Calculations on TaBa2As3 [Cmcm, orthorhombic] (calculated at 600 K) with r2SCAN+rVV10 (remark: metallic, and in good metals electrons carry most of the heat; the lattice part leaves out scattering by electrons, so may be too high) yield a κL of 1.2 W/(m·K), a lattice thermal conductivity κ_pure of isotopically pure material of 1.2 W/(m·K), a lattice thermal conductivity κL for 100 nm grains of 1.1 W/(m·K), a lattice contribution to the thermal diffusivity of 0.85 mm²/s, a CV/V of 1.45 MJ/(m³ K) and an anharmonic linewidth/frequency (heat-capacity-weighted, %) of 2.8.